First-principles data

- La8As4SbP3 (I4/mmm): PBEsol cell volume 909.6 Å³, number of formula units Z 2, volume per atom 28.43 Å³
- 2H-SnS2 (P-3m1, #164): optPBE-vdW cell volume (3 atoms) 72.70 Å³
- NaLiCO3 (P-6c2, #188): HSE06+D3 cell volume 127.9 Å³, number of formula units Z 2
- ZrTiRuN3 (P312, #149): PET-OMat-S (machine-learned potential) cell volume 128.0 Å³, number of atoms in the cell 12, volume per atom 10.67 Å³
- LiVO2 (P63/mmc, #194): PET-OMAD-S (machine-learned potential) cell volume (Z = 2) 63.66 Å³, volume per atom 7.958 Å³
- HfTiCu4 (Cmmm, #65): r2SCAN cell volume (12 atoms) 168.8 Å³
- In2AsPS4Se4 (C2, #5): PET-OMat-S+D3(BJ) (machine-learned potential) cell volume (24 atoms) 622.6 Å³, volume per atom 25.94 Å³
- TiSiC2 (P63mc, #186): PBEsol cell volume 92.76 Å³, number of atoms in the cell 8
- IrNi (R-3m): r2SCAN cell volume (hexagonal axes, 6 atoms) 75.38 Å³
- LuS (F-43m, #216): PBE cell volume 211.3 Å³, number of formula units Z 4
- InAlP2 (Pmn21, #31): PET-OMAD-S (machine-learned potential) cell volume 181.9 Å³, number of formula units Z 2
- rock-salt GeSe (Fm-3m): SCAN cell volume 175.9 Å³, number of formula units Z 4, volume per atom 21.99 Å³
- akimotoite (MgSiO3): SevenNet-l3i5 (machine-learned potential) cell volume (hexagonal axes, Z = 6) 271.8 Å³
- Na2CeInSe4 (P2/m): r²SCAN+rVV10 cell volume 204.6 Å³, number of atoms in the cell 8, volume per atom 25.57 Å³
- TaSe5 (Cmcm): HSE06+D3(BJ) cell volume 551.9 Å³, number of atoms in the cell 24
- Ba2InAsO6 (P4/mmm, #123): PBEsol cell volume (Z = 1) 135.3 Å³
- Zr6VNiO2 (Amm2, #38): PBEsol cell volume (Z = 2) 321.0 Å³, volume per atom 16.05 Å³
- Au2CuInSn (P3m1, #156): CHGNet 0.3.0 (machine-learned potential) cell volume 105.0 Å³, number of atoms in the cell 5, volume per atom 21.01 Å³
- CoNi2Ga (P4/mmm, #123): r2SCAN cell volume 45.31 Å³, number of atoms in the cell 4, volume per atom 11.33 Å³
- Ir2PbGa2 (P63/mmc, #194): MACE-MPA-0 (machine-learned potential) cell volume 196.5 Å³, number of formula units Z 2, volume per atom 19.65 Å³
- Ag2InBS4 (I-4, #82): GAM cell volume (Z = 2) 344.0 Å³, volume per atom 21.50 Å³
- SrHo8Cu8Pb7 (Fmm2, #42): r2SCAN cell volume (96 atoms) 2171 Å³
- LiGaSe2 (Cm, #8): PBE cell volume (8 atoms) 193.1 Å³
- Zr2I3Cl3 (P-62m, #189): r²SCAN+rVV10 cell volume 279.2 Å³, number of formula units Z 1
- monoclinic GdNbO4: r²SCAN+rVV10 cell volume 301.2 Å³, number of formula units Z 4
- Li3N (P6/mmm, #191): PET-OMat-S (machine-learned potential) cell volume 44.22 Å³, number of formula units Z 1, volume per atom 11.06 Å³
- TaNbN2 (Imm2): PET-OMat-S (machine-learned potential) cell volume 88.28 Å³, number of atoms in the cell 8, volume per atom 11.04 Å³
- Ni2STe (R3m, #160): PBE+D3(BJ) cell volume (hexagonal axes) 198.9 Å³, number of formula units Z 3
- Ga4Si2SeS (I-4, #82): PET-OMat-S (machine-learned potential) cell volume 370.1 Å³, number of formula units Z 2
- Tl3GeF7 (P4/mbm): r2SCAN cell volume 375.3 Å³, number of atoms in the cell 22
- MgZn6O7 (Imm2): LDA cell volume (28 atoms) 323.1 Å³, volume per atom 11.54 Å³
- W2SSe3 (C2/m, #12): r²SCAN+D3(BJ) cell volume 478.6 Å³, number of formula units Z 4, volume per atom 19.94 Å³